Simulation summary

compound  symmetry  theory  remark  result
brannerite-type O6ThTi2  -  r2SCAN+rVV10  -  magnetic moment 0.00 μB per formula unit
Co3Pd  Pm-3m  DFT (PBE)  -  net magnetisation per formula unit 5.57 Bohr magnetons
Ga3In2NO6  Pmma  r2SCAN meta-GGA  -  total magnetic moment 0.00 μB/formula unit
AlMo16S32Ti4  P-43m  r2SCAN meta-GGA  the magnetic order is undecided  magnetic moment 3.00 μB/formula unit